Calculated properties

GGA-PBEsol predicts that Cs4RhCuC4 [P-3m1] has a unit cell volume of 278.5 Å³, a number of formula units Z of 1 and a volume per atom of 27.85 Å³.

r2SCAN meta-GGA predicts that the Ca-Pt-Bi compound CaPtBi₂ [P-6m2] has a unit cell volume of 114.4 Å³ and a number of atoms in the cell of 4.

PET-OMat-S (machine-learned potential) predicts that the Sr-Sc-Zn-Ga compound SrScZn₂Ga₂ [P-3m1] has a unit cell volume of 128.5 Å³, a number of formula units Z of 1 and a volume per atom of 21.42 Å³.

r2SCAN meta-GGA gives HfVCr [Imma] a unit cell volume (12 atoms) of 191.8 Å³.